First-principles data

Formula, Symmetry, Functional, "Calculated electron polaron level relative to the valence band maximum, with any spin-orbit correction to Eg [eV]"
MgZnMoO5, "C2/m, monoclinic", "derived from HSE06, and from the study of self-trapping (r2SCAN, with the carrier's self-interaction removed), with any spin-orbit correction", 2.21